Simulation summary

- CaH₆Pt [P6₃mc]: r2SCAN energy to give off H2 0.28 eV per molecule, mass that the first step gives off as H2 0.84 %